Computed values

| crystal | space group | theory | net moment [μB/formula unit] |
|---|---|---|---|
| BaAu4Sb2 | R-3m | DFT (r2SCAN) | 0.00 |
| Mn3C2 | Pnma | DFT (r2SCAN) | 0.00 |